Simulation summary

1. FeAsO$_{4}$ (space group Imma): r2SCAN+U ω$_{max}$ 976 1/cm, maximum ω$_{LO}$(Γ) 974 1/cm, mean phonon frequency 406 1/cm, first-moment Debye temperature 779 K, largest frequency gap in the phonon band structure 70 1/cm, vibrational zero-point energy 75.5 meV atom⁻¹
2. Cs2H2P2O7 (space group C2/c): r²SCAN ω$_{max}$ 2747 1/cm, maximum ω$_{LO}$(Γ) 2712 1/cm, mean phonon frequency 611 1/cm, first-moment Debye temperature 1172 K, largest frequency gap in the phonon band structure 1200 1/cm, vibrational zero-point energy 113.7 meV atom⁻¹